{"compound": "GaAs, doped with 10^18.2 cm⁻³ Be, grown at 550 °C with anion share 0.55 and 10^−1 bar of hydrogen, annealed at 400 °C", "method": "VASP (PBEsol)", "log10 p (cm^-3)": 18.20, "acceptor ionization energy [eV]": 0.0202, "chemical potential excess over saturation [eV]": -0.775}